Computed values

1. Rb3KCe2Se6 in C2/m: r2SCAN+rVV10 effective mass of holes in the b direction 0.86 m_e, hole effective mass along the c axis 3.1 m_e
2. ordered Cd0.25Zn0.75O in No. 156: r2SCAN+SOC (remark: The undoped crystal's own electrons and holes change the coefficient by 10 μV/K or more up to 10¹⁸ per cm³ at 600 K and up to 10¹⁹ at 900 K, and the second set's often at heavier doping and lower temperature too. Those values, of which some even have their sign reversed, hang on the gap, and on giving electrons and holes the same relaxation time. r2SCAN usually makes a gap too narrow. HSE06 gives these bands a gap of 1.70 eV) S (undoped, 600 K) -416 μV K⁻¹, S (undoped, 900 K) -280 μV K⁻¹